First-principles data

Within DFT-HSE06, In₂SbP in P4̄m2 is found to have an electronic permittivity of 11.9, a refractive index of 3.45, a birefringence of 0.012, a reflectance below the gap of 0.303 and an electronic polarisability of 22.3 Å³ per formula unit.